crystal; symmetry; method; remark; energy of mixing from CdI3 and CdCl3 in the C2 structure [meV/atom]
Cd2I3Cl3; C2; HSE; doubtful: the cell and its end members may not have kept one structure; -47.89